formula & space group & theory & result \\
\hline
barium calcium bismuth oxide BaCa2Bi2O7 & I4/mmm, tetragonal & DFT-r2SCAN & Drude plasma energy ħΩ_p 3.06 eV; rms electron group velocity at EF 6.08 ×10⁵ m/s; product of resistivity and mean free path 33.4 ×10⁻¹⁶ Ω m²; ħω_p,min 0.12 eV; highest plasma frequency ωp in any direction 3.75 eV; figure of merit ρλ along the optimal transport axis 22.3 ×10⁻¹⁶ Ω m² \\
MgHf2FeIr2Al2 & P-4m2 & DFT-r2SCAN & Drude plasma energy ħΩ_p 2.61 eV; rms electron group velocity at EF 3.04 ×10⁵ m/s; product of resistivity and mean free path 23.2 ×10⁻¹⁶ Ω m²; ħω_p,min 2.46 eV; highest plasma frequency ωp in any direction 2.69 eV; figure of merit ρλ along the optimal transport axis 21.9 ×10⁻¹⁶ Ω m² \\
PtAuBi intermetallic & F-43m, cubic & DFT-r2SCAN & Drude plasma energy ħΩ_p 6.24 eV; rms electron group velocity at EF 9.45 ×10⁵ m/s; product of resistivity and mean free path 11.9 ×10⁻¹⁶ Ω m² \\
Mg2NbPd9 intermetallic & P4/mmm, tetragonal & DFT-r2SCAN & Drude plasma energy ħΩ_p 3.91 eV; rms electron group velocity at EF 3.88 ×10⁵ m/s; product of resistivity and mean free path 14.7 ×10⁻¹⁶ Ω m²; ħω_p,min 2.69 eV; highest plasma frequency ωp in any direction 4.40 eV; figure of merit ρλ along the optimal transport axis 12.5 ×10⁻¹⁶ Ω m² \\
KCm2F8 & C2/m & DFT-r2SCAN & Drude plasma energy ħΩ_p 0.60 eV; rms electron group velocity at EF 0.53 ×10⁵ m/s; product of resistivity and mean free path 84.0 ×10⁻¹⁶ Ω m²; ħω_p,min 0.31 eV; highest plasma frequency ωp in any direction 0.94 eV; figure of merit ρλ along the optimal transport axis 39.4 ×10⁻¹⁶ Ω m² \\
ZrTi2Ni2 intermetallic & P4/mbm, tetragonal & DFT-r2SCAN & Drude plasma energy ħΩ_p 2.72 eV; rms electron group velocity at EF 2.15 ×10⁵ m/s; product of resistivity and mean free path 16.7 ×10⁻¹⁶ Ω m²; ħω_p,min 2.11 eV; highest plasma frequency ωp in any direction 3.64 eV; figure of merit ρλ along the optimal transport axis 9.97 ×10⁻¹⁶ Ω m² \\
Ba8InSn2 & Immm & DFT-r2SCAN & Drude plasma energy ħΩ_p 1.32 eV; rms electron group velocity at EF 2.74 ×10⁵ m/s; product of resistivity and mean free path 83.2 ×10⁻¹⁶ Ω m²; ħω_p,min 0.83 eV; highest plasma frequency ωp in any direction 1.92 eV; figure of merit ρλ along the optimal transport axis 42.3 ×10⁻¹⁶ Ω m² \\
strontium gold silicide Sr2AuSi2 & C2/m, monoclinic & DFT-r2SCAN & Drude plasma energy ħΩ_p 2.45 eV; rms electron group velocity at EF 3.70 ×10⁵ m/s; product of resistivity and mean free path 33.5 ×10⁻¹⁶ Ω m²; ħω_p,min 1.51 eV; highest plasma frequency ωp in any direction 3.34 eV; figure of merit ρλ along the optimal transport axis 20.1 ×10⁻¹⁶ Ω m² \\